Calculated properties

According to r2SCAN, Ac2RhSi3 (space group Fmmm) has a theoretical energy gap including spin-orbit interaction of 0.00 eV.
At the HSE06 level, GaSn2Sb (space group I-42d) shows a theoretical energy gap including spin-orbit interaction of 0.00 eV.
At the r2SCAN level, Ti3TaC (space group C2/m) shows a theoretical energy gap including spin-orbit interaction of 0.00 eV.
At the r2SCAN+U level, Sr2CuAtO6 (space group I4/m) shows a theoretical energy gap including spin-orbit interaction of 0.00 eV.
According to r2SCAN, CoNi3Ir2 (space group Fddd) has a theoretical energy gap including spin-orbit interaction of 0.00 eV.